According to r2SCAN+D3(BJ), ordered InP0.8Sb0.2 (space group No. 8) has a unit cell volume (20 atoms) of 540.8 Å³ and a volume per atom of 27.04 Å³.